First-principles data

When a Ni substitutional on Be in BeK4P2 in R-3m is calculated with r²SCAN+rVV10 with HSE06 band edges (remark: further charges may be stable), the number of unpaired electrons in the 0 charge state is 2 and the number of unpaired electrons in the -1 charge state is 1.
When ZrMnGe in Pnma is calculated with r2SCAN meta-GGA, the net magnetization is 0.00 μ_B/atom.